According to r2SCAN+rVV10, Ga2KCsI8 (#148) has an E_above_hull of 11 meV atom⁻¹, a cohesive energy of the solid of 2.62 eV atom⁻¹, a crystal density of 4.19 g cm⁻³ and a ΔEf with SOC of -0.987 eV atom⁻¹.

At the PBEsol level, a Ta dopant on a Ca site (site 2 of 3) in monocalcium silicate-walstromite (1 out of 6) shows a total spin magnetic moment of the cell of 3 Bohr magnetons.